DFT results

According to r2SCAN shifted to the HSE06 gap, Na4CuPt3O8 (C2/m) has a n(0) of 2.24, a clamped-ion dielectric permittivity ε(∞) of 5.01, a RI at 589 nm of 2.37, a birefringence in the long-wavelength limit of 0.364, a birefringence Δn at 589 nm of 0.494 and an E_onset (direct absorption, α = 1/μm) of 2.78 eV. According to r2SCAN, La2CaN2 (Immm, #71) has a ρλ product along the least favorable axis of 122 ×10⁻¹⁶ Ω m² and a spin polarization of the current of -10 %. At the r2SCAN level, AuPd2Rh (R-3m, #166) shows a lightness (L*) of 86, an a* coordinate in CIELAB color space of 1, a CIELAB b* of 3 and a colour coordinate C* (CIELAB) of 3. At the r2SCAN level, Al4BaS7 (Pmn2_1, #31) (temperature: 300 K) shows a wavenumber below which vibrational modes carry 50% of the heat current of 120 1/cm and a wavenumber below which vibrational modes carry 90% of the heat current of 358 1/cm. According to HSE06, CuRb2Cl3 (Pnma, #62) has a calculated Eg^dir of 3.83 eV and a calculated Eg^SOC of 3.79 eV. At the r2SCAN+rVV10 level, Cmcm Pd3S(110) on P63/mmc K3Bi(10-10) shows a shortest nearest-neighbour distance across the interface of 2.71 Å and an interface dipole barrier of 2.93 eV. At the r2SCAN level, In2Ti (P4/mmm, #123) shows a R(450 nm) of 49 %, a R(550 nm) of 49 %, a R(633 nm) of 46 % and a R(650 nm) of 46 %. According to r2SCAN, CrMnRbSe3 (P2_1/m, #11) has an average manganese spin moment with its induced spin polarisation included of 4.64 μB and an average chromium spin moment with its induced spin polarisation included of 2.9 μB. According to r2SCAN, CsP3O8 (P-3, #147) has a nearest-neighbour P–O distance of 1.48 Å and a nearest-neighbour Cs–O distance of 3.08 Å. According to PET-MAD-S 1.6+D3(BJ) (machine-learned potential), the VAgK2S4 (010) surface (Fddd, #70) (film thickness 16.1 Å) has a specific surface energy of 0.42 J/m². At the r2SCAN+rVV10 level, a random alloy of CdSn0.9Si0.1P2 (I-42d) shows a V/N of 24.8 A^3/atom. At the r2SCAN level, cubic ZrSrO3 (Pm-3m, #221) (remark: has imaginary modes) shows a clamped-ion dielectric permittivity ε(∞) of 4.20, an optical refractive index of 2.05, an optical anisotropy Δn of 0.000, a sub-bandgap reflectance of 0.119, an electronic polarizability of 8.79 Å³ per formula unit and a wavenumber of the highest-lying longitudinal polar phonon of 766 1/cm. At the PBEsol level, the (11-20) surface of IrCo4Ni3 (P3m1) (5.1 Å film) shows a mean nearest-neighbour distance of 2.356 Å, a vertical distance between the film's topmost and bottommost nuclei of 3.744 Å and a shortest interatomic contact of 2.319 Å. According to r2SCAN, Sn2AgSe3 (Immm, #71) has a C44 of 17.7 GPa, a C55 of 26.8 GPa and a C66 of 20.0 GPa. According to PBEsol, MgLa2N2 (I4/mmm) has a N(E) within ~0.4 eV of EF of 0.371 states/eV per atom. According to r2SCAN and r2SCAN+rVV10, ordered Mg0.5Cd0.5Se (Cm, #8) (remark: signs depend on the cell's orientation) has an electro-optical coefficient r21 of -1.07 pm/V, an electro-optical coefficient r51 of 0.94 pm/V, an electro-optical coefficient r33 of 0.90 pm/V and an electro-optical coefficient r13 of 0.80 pm/V. According to HSE06, Cd3Ba2Ge (R-3m, #166) has a wavenumber of the lowest-lying optical phonon at the Brillouin zone centre (negative if imaginary) of 38.70 1/cm. According to r2SCAN+rVV10, tetragonal CaHI(001) deposited on palmierite-type Ba3V2O8(01-12) has a W_sep of 0.25 J/m², a shortest nearest-neighbour distance across the interface of 3.21 Å and an interface dipole barrier of 0.19 eV. At the r2SCAN level, NaFeSe2 (C2/c) shows an average volume of sodium atoms by Bader partitioning of 10.6 Å^3, an average volume of iron atoms by Bader partitioning of 13.0 Å^3 and an average volume of selenium atoms by Bader partitioning of 37.5 Å^3. According to r2SCAN+rVV10, C15 ZrW2(100) deposited on orthorhombic InI(010) has a shortest nearest-neighbour distance across the interface of 2.82 Å and an interface dipole barrier of 0.48 eV. According to r2SCAN, Mn4V3Nb (Pmmm, #47) has an unscreened Drude plasma energy of 4.77 eV, a lowest unscreened intraband plasma energy over electric-field directions of 4.40 eV, a lowest plasmon energy of 11.22 eV, an αs (opaque sample) of 45 %, a luminous transmittance T_lum for a 10 nm thin film of 24 % and a hyperbolic window width of 0.00 eV. According to r2SCAN, olivine-type InLiSiO4 (temperature: 300 K) has a lattice thermal conductivity κL of 4.0 W m⁻¹ K⁻¹, an isotopically pure lattice thermal conductivity of 4.0 W m⁻¹ K⁻¹, a phonon thermal conductivity κph in grains of size 100 nm of 2.9 W m⁻¹ K⁻¹, a lattice thermal diffusivity (D_lat) of 1.5 mm²/s and an isochoric heat capacity per unit volume of 2.64 MJ/(m³ K). According to r2SCAN, PbAgAsO4 (P-1, #2) has an energy above hull (E_hull) of 0.0 meV atom⁻¹, a cohesive energy of 4.04 eV per atom, a ρ of 7.00 g cm⁻³ and a ΔEf with SOC of -1.146 eV per atom. At the r2SCAN level, Zn2AgMg (Pmmn, #59) shows an ε′(633 nm) of -12 and an imaginary part of the dielectric constant at a wavelength of 633 nm of 34.